At the r²SCAN level, BaLa4Cu4FeO13 (space group P4/m) shows a magnetic moment of 0.0 μB per atom.
According to r2SCAN+U, Pb2Mn3(HPO4)2(PO4)2 (space group P21/c) has a shear modulus of 27.8 GPa, a Young's modulus of 72.3 GPa, a Poisson ratio of 0.30, a density of 4.77 g/cm³, a hydrostatic bulk modulus of 55.7 GPa and a universal anisotropy index of 1.5.